| formula | symmetry | theory | lightness in the CIE L*a*b* color space | colour parameter a* | CIE 1976 b* coordinate | C*_ab |
|---|---|---|---|---|---|---|
| La4YCu5 | P4/mmm, #123 | DFT-r2SCAN | 75 | 1 | -4 | 5 |
| Ni3Ir | Cmmm | DFT-r2SCAN | 86 | 0.00 | -1 | 1 |
| EuCrO4 | I41/amd | DFT-r2SCAN | 45 | 0.00 | -3 | 3 |
| MgAgIn14 | P4/mmm | DFT-r2SCAN | 96 | 0.00 | 0.00 | 0.00 |
| TiTaCu2Si4 | P4mm, #99 | DFT-r2SCAN | 78 | 4 | 2 | 5 |
| Pd7GaAs2Te2 | I4/mmm, #139 | DFT-r2SCAN | 86 | -1 | 6 | 6 |
| CaBe2Ge2 | P4/nmm | DFT-r2SCAN | 69 | 0.00 | -3 | 3 |
| SrAu3Zn | I4mm, #107 | DFT-r2SCAN | 86 | -3 | 4 | 5 |
| BaSc2Sb2 | I4/mmm, #139 | r2SCAN+rVV10 | 68 | -3 | 7 | 7 |
| Sr3Zn2In2Ge4 | P-3m1, #164 | DFT-r2SCAN | 77 | 3 | -2 | 3 |
| NiAl2Si | Pnma, #62 | DFT-r2SCAN | 83 | -1 | 3 | 3 |
| Sc6Rh2Ga | Immm, #71 | DFT-r2SCAN | 78 | 0.00 | 5 | 5 |
| YHfSi | P4/nmm | DFT-r2SCAN | 74 | 0.00 | -1 | 1 |
| MnAl2 | Cmmm, #65 | DFT-r2SCAN | 81 | 1 | 1 | 2 |
| Y4GaTeS2 | P2/m, #10 | DFT-r2SCAN | 67 | 4 | 7 | 8 |
| Fe2Ir | Cmcm, #63 | DFT-r2SCAN | 77 | 2 | 1 | 2 |
| MnNiCuGa | F-43m, #216 | DFT-r2SCAN | 74 | 5 | 5 | 7 |
| YMg3Pd4 | P4/mmm | DFT-r2SCAN | 80 | 6 | 6 | 9 |
| HfZrCu6 | Pmm2 | DFT-r2SCAN | 76 | 3 | 0.00 | 3 |
| SrAgGa2Sn | Imm2, #44 | DFT-r2SCAN | 82 | -3 | 3 | 4 |
| SrIrCu2 | R3m, #160 | DFT-r2SCAN | 75 | -2 | -2 | 3 |
| Ca2Ag9Sn | R-3m, #166 | DFT-r2SCAN | 88 | -1 | 4 | 4 |
| NiBi3 | P21/m | r2SCAN+rVV10 | 82 | 1 | -1 | 1 |
| Y2NiIn2Sn4 | Cmmm, #65 | DFT-r2SCAN | 78 | 2 | -1 | 3 |